Simulation summary

1. Al<sub>3</sub>N<sub>8</sub>Sc<sub>5</sub> (P-6m2): GGA-PBEsol unit cell volume 192.5 Å³, number of formula units Z 1
2. AsS<sub>3</sub>Sb (Pnma): r2SCAN+rVV10 unit-cell volume 473.2 Å³, number of atoms in the cell 20
3. Mg2Sn2As3 (R3m): GGA-PBE unit cell volume (hexagonal axes) 503.8 Å³, number of atoms in the cell 21, volume per atom 23.99 Å³
4. AlCaO<sub>6</sub>SrTa (I-4): r2SCAN meta-GGA unit cell volume 229.2 Å³, number of atoms in the cell 20
5. OTi<sub>2</sub>Zr (Cmmm): HSE06 hybrid DFT unit cell volume 117.1 Å³, number of atoms in the cell 8
6. HfNi<sub>2</sub>Si<sub>2</sub> (I4/mmm): N12 unit cell volume 132.3 Å³, number of atoms in the cell 10
7. Fe<sub>5</sub>Ga<sub>4</sub>Mn (P4/mmm): GGA-PBEsol unit-cell volume (10 atoms) 116.0 Å³, volume per atom 11.60 Å³
8. Hf<sub>18</sub>O<sub>48</sub>PdSn<sub>5</sub> (C2): B3LYP unit cell volume (Z = 2) 1788 Å³, volume per atom 12.42 Å³
9. Fe<sub>7</sub>Mn (Im-3m): GGA-PBEsol conventional cell volume 172.6 Å³, number of atoms in the cell 16
10. C<sub>4</sub>MoV<sub>4</sub> (I4/m): HSE06 hybrid DFT unit-cell volume 175.9 Å³, number of atoms in the cell 18
11. wurtzite gallium phosphide: r2SCAN meta-GGA cell volume V (Z = 2) 80.89 Å³
12. F<sub>6</sub>Ni<sub>2</sub>Sr (P-31m): r2SCAN meta-GGA unit-cell volume 124.4 Å³, number of formula units Z 1
13. KNaCa2Br6 (R3): MACE-MPA-0+D3(BJ) (machine-learned potential) unit-cell volume (hexagonal axes) 978.4 Å³, number of atoms in the cell 30
14. AlGa<sub>3</sub>In<sub>6</sub>P<sub>10</sub> (Pm): r2SCAN meta-GGA cell volume V 471.9 Å³, number of formula units Z 1
15. GeS<sub>2</sub>Sn (P4/mmm): GGA-PBE unit cell volume (4 atoms) 90.66 Å³
16. GdZnGe (P63/mmc): r2SCAN meta-GGA unit cell volume 247.0 Å³, number of formula units Z 4
17. As<sub>2</sub>CoSi<sub>2</sub>Zn (R3m): SevenNet-l3i5 (machine-learned potential) (remark: doubtful: it relaxed to a cell whose proportions differ from the given one's by over 8%) unit-cell volume (hexagonal axes, 18 atoms) 290.8 Å³, volume per atom 16.15 Å³
18. HfTa2SiC4 (R3m): GGA-PBEsol unit-cell volume (hexagonal axes) 256.0 Å³, number of atoms in the cell 24
19. Ti2Rh (I4/mmm): GGA-PBE cell volume V 92.64 Å³, number of atoms in the cell 6
20. Cl<sub>2</sub>H<sub>2</sub>O<sub>4</sub>S (Cm): r2SCAN+D4 volume of the unit cell (Z = 2) 260.6 Å³, volume per atom 14.48 Å³
21. 6R-calcium disilicide: vdW-DF cell volume V (hexagonal axes, 18 atoms) 410.2 Å³
22. AgC<sub>2</sub>FeO<sub>6</sub> (R-3): PET-OMat-S (machine-learned potential) (remark: not the ground state) volume of the unit cell (hexagonal axes, 30 atoms) 339.5 Å³
23. BrIK<sub>2</sub> (C2/m): PET-OMAD-S+D3(BJ) (machine-learned potential) conventional cell volume (16 atoms) 579.5 Å³
24. La3RuPb (Pm-3m): SOGGA unit cell volume (Z = 1) 154.2 Å³